Computed values

[r2SCAN] Y₅Ag₂Sb in No. 140: principal EFG component V_zz at the Ag site = 3.94 ×10²¹ V/m², η_Q(Ag) = 0.33, principal EFG component V_zz at the Sb site = -3.81 ×10²¹ V/m², η_Q(Sb) = 0.00, Sb quadrupolar coupling magnitude = 50.0 MHz, Sb NQR frequency ν_NQR (highest line) = 15.0 MHz
[r2SCAN] Ti₂Se₃ in No. 167: principal EFG component V_zz at the Ti site = -1.43 ×10²¹ V/m², η_Q(Ti) = 0.00, Ti quadrupolar coupling magnitude = 8.57 MHz, Ti NQR frequency ν_NQR (highest line) = 1.84 MHz, principal EFG component V_zz at the Se site = -5.12 ×10²¹ V/m², η_Q(Se) = 0.06
[r2SCAN] CaPd₅In₇ in No. 44: principal EFG component V_zz at the Ca site = 0.75 ×10²¹ V/m², η_Q(Ca) = 0.72, Ca quadrupolar coupling magnitude = 0.741 MHz, Ca NQR frequency ν_NQR (highest line) = 0.150 MHz
[r2SCAN] CrFeGaC in No. 164: principal EFG component V_zz at the Cr site = 1.30 ×10²¹ V/m², η_Q(Cr) = 0.00, Cr quadrupolar coupling magnitude = 4.73 MHz, Cr NQR frequency ν_NQR (highest line) = 2.36 MHz, principal EFG component V_zz at the Fe site = -5.19 ×10²¹ V/m², η_Q(Fe) = 0.00
[r2SCAN] BaRhPdIn₂ in No. 129: principal EFG component V_zz at the Ba site = -0.99 ×10²¹ V/m², η_Q(Ba) = 0.00, Ba quadrupolar coupling magnitude = 5.66 MHz, Ba NQR frequency ν_NQR (highest line) = 2.83 MHz, principal EFG component V_zz at the Rh site = -3.75 ×10²¹ V/m², η_Q(Rh) = 0.00
[r2SCAN] HfZrNi₄Al₂ in No. 187: principal EFG component V_zz at the Hf site = -17.4 ×10²¹ V/m², η_Q(Hf) = 0.00, Hf quadrupolar coupling magnitude = 1421 MHz, Hf NQR frequency ν_NQR (highest line) = 304 MHz, principal EFG component V_zz at the Zr site = -6.83 ×10²¹ V/m², η_Q(Zr) = 0.00
[r2SCAN] natrolite (Na₂Al₂Si₃O₁₀·2H₂O): principal EFG component V_zz at the Na site = -0.69 ×10²¹ V/m², η_Q(Na) = 0.71, Na quadrupolar coupling magnitude = 1.73 MHz, Na NQR frequency ν_NQR (highest line) = 0.936 MHz, principal EFG component V_zz at the Al site = 0.41 ×10²¹ V/m², η_Q(Al) = 0.39
[r2SCAN+rVV10] KSrScBr6 in P-31c: principal EFG component V_zz at the Br site = 11.3 ×10²¹ V/m², η_Q(Br) = 0.69, Br quadrupolar coupling magnitude = 84.7 MHz, Br NQR frequency ν_NQR (highest line) = 45.6 MHz
[r2SCAN] BaTeS2O8 in C2/m: principal EFG component V_zz at the S site = -3.20 ×10²¹ V/m², η_Q(S) = 0.49, S quadrupolar coupling magnitude = 5.36 MHz, S NQR frequency ν_NQR (highest line) = 2.79 MHz
[r2SCAN] K₂B₄O₅(OH)₄ in No. 60: principal EFG component V_zz at the K site = 1.62 ×10²¹ V/m², η_Q(K) = 0.59, K quadrupolar coupling magnitude = 2.36 MHz, K NQR frequency ν_NQR (highest line) = 1.25 MHz
[r2SCAN] Y₃Ir₂AuZn₃ in No. 189: principal EFG component V_zz at the Y site = 3.64 ×10²¹ V/m², η_Q(Y) = 0.87, principal EFG component V_zz at the Zn site = 1.49 ×10²¹ V/m², η_Q(Zn) = 0.36, Zn quadrupolar coupling magnitude = 4.38 MHz, Zn NQR frequency ν_NQR (highest line) = 1.28 MHz
[r2SCAN] Sc3ZrCo in C2/m: principal EFG component V_zz at the Zr site = 2.50 ×10²¹ V/m², η_Q(Zr) = 0.42, Zr quadrupolar coupling magnitude = 10.6 MHz, Zr NQR frequency ν_NQR (highest line) = 3.08 MHz, principal EFG component V_zz at the Co site = -1.20 ×10²¹ V/m², η_Q(Co) = 0.60
[r2SCAN+rVV10] CuGaI₄ in No. 82: principal EFG component V_zz at the Cu site = -0.55 ×10²¹ V/m², η_Q(Cu) = 0.00, Cu quadrupolar coupling magnitude = 2.91 MHz, Cu NQR frequency ν_NQR (highest line) = 1.46 MHz, principal EFG component V_zz at the Ga site = 0.26 ×10²¹ V/m², η_Q(Ga) = 0.00